Crystal & Space group & Functional & Result \\
\hline
ZrHf$_{2}$Se$_{5}$S & Cm, monoclinic & DFT (PBEsol) & longitudinal acoustic velocity (polycrystalline average) 3.673 km/s; v$_{t}$ (polycrystal) 2.206 km/s; θ$_{D}$ from the mean sound velocity 251.7 K \\
Ru$_{4}$TaSc$_{3}$ & Im-3m, cubic & DFT (r2SCAN) & compression modulus 188 GPa \\